Calculated properties

According to r²SCAN, CaGa6 (space group P4/mmm, no. 123) has a cell volume (14 atoms) of 277.6 Å³ and a volume per atom of 19.83 Å³.
According to MACE-MPA-0 (machine-learned potential), GeSi3 (space group P3m1, no. 156) has a cell volume of 84.78 Å³ and a number of formula units Z of 1.
At the r²SCAN level, potassium hexafluoroantimonate (space group Fm-3m, no. 225) shows a cell volume (Z = 4) of 741.4 Å³ and a volume per atom of 23.17 Å³.
According to PBEsol, La2Co2O3S2 (space group I4/mmm) (remark: not the ground state) has a cell volume (18 atoms) of 268.5 Å³.
According to r²SCAN, Be2Al2Si2P5N (space group P1) has a cell volume of 191.9 Å³, a number of atoms in the cell of 12 and a volume per atom of 15.99 Å³.
According to r2SCAN+rVV10, Al2Te2S (space group P21/c, no. 14) has a cell volume of 606.2 Å³ and a number of formula units Z of 4.
At the PBEsol level, TiSiC2 (space group P63mc, no. 186) shows a cell volume (8 atoms) of 92.66 Å³ and a volume per atom of 11.58 Å³.
At the MACE-MPA-0 (machine-learned potential) level, ZrTa (space group R-3m) shows a cell volume (hexagonal axes, Z = 3) of 122.7 Å³.
According to PBEsol, Pt2SiO4 (space group Fd-3m, no. 227) has a cell volume of 632.8 Å³ and a number of formula units Z of 8.
According to HSE06, ScIn2AlN4 (space group Cmmm, no. 65) has a cell volume of 179.9 Å³ and a number of atoms in the cell of 16.
According to r²SCAN, TiMoN2 (space group P63/mmc, no. 194) has a cell volume of 77.84 Å³ and a number of formula units Z of 2.
According to PBEsol, Zr3Ge3N8 (space group R3, no. 146) has a cell volume (hexagonal axes) of 523.6 Å³ and a number of formula units Z of 3.
At the r²SCAN level, Co5Pt2 (space group C2/m, no. 12) shows a cell volume of 172.2 Å³, a number of formula units Z of 2 and a volume per atom of 12.30 Å³.
At the PBEsol level, Ta2WRu2 (space group I4mm, no. 107) shows a cell volume (Z = 2) of 156.0 Å³.
At the PBE level, PbSO4 (space group Cmcm) shows a cell volume (24 atoms) of 381.6 Å³ and a volume per atom of 15.90 Å³.
At the r2SCAN+rVV10 level, Y8CTe3Se3 (space group R-3m, no. 166) shows a cell volume (hexagonal axes, 45 atoms) of 1212 Å³ and a volume per atom of 26.93 Å³.